[DFT-PBEsol] InSeO3H (P-1), lattice parameters set to InSeO3F values: hole mass (harmonic mean over directions) = 1.494 m_e
[DFT (r2SCAN)] Na2PbOTe (P4/mmm): hole mass (harmonic mean over directions) = 0.083 m_e, median energy of the optical transitions = 2.490 eV
[TASK] ordered Mg0.5Cd0.5S0.5Se0.5 (P3m1), 3 GPa: hole mass (harmonic mean over directions) = 0.616 m_e
[TASK] ordered Sr0.5Ca0.5Ge2O5 (P1) (remark: doubtful): hole mass (harmonic mean over directions) = 2.792 m_e
[DFT (r2SCAN)] RbSrCO3F (P-6m2) (remark: doubtful): hole mass (harmonic mean over directions) = 1.995 m_e
[DFT (r2SCAN)] Sc2Hg3Sb4 (scandium mercury antimonide) (P-43m): hole mass (harmonic mean over directions) = 0.137 m_e
[vdW-DF-cx] MgPb3TeS2Se (P1), 0.5 GPa: hole mass (harmonic mean over directions) = 0.275 m_e
[DFT-PBEsol] Na4CdAs2 (R-3m), +1.2% biaxial strain in the (0001) plane: hole mass (harmonic mean over directions) = 0.611 m_e, energy relative to the unstrained cell = 1.216 meV/atom, mean in-plane stress, positive in tension = 0.565 GPa
[DFT (r2SCAN)] CaZn5Se2Te4 (P3m1): hole mass (harmonic mean over directions) = 0.462 m_e
[r2SCAN+D3(BJ)-ATM] AlNbO4 (aluminum orthoniobate) (Pnc2): hole mass (harmonic mean over directions) = 2.001 m_e
[HSE06+D3(BJ)] C5H12Cl2N4OZn (P-1), 6 GPa (remark: doubtful): hole mass (harmonic mean over directions) = 4.564 m_e
[DFT-PBEsol] Al2GeS (I-42d): hole mass (harmonic mean over directions) = 0.537 m_e, shear modulus (Hill average) = 32.73 GPa, Young's modulus (Hill average) = 84.27 GPa, elastic constant C11 = 91.49 GPa, elastic constant C12 = 55.50 GPa